formula & space group & case & functional & calculated bandgap [eV] \\
\hline
GaIr2Sr2Si & P4mm & at the lattice parameters of Sr2Ir2GaGe & vdW-DF3-opt1 & 0.00 \\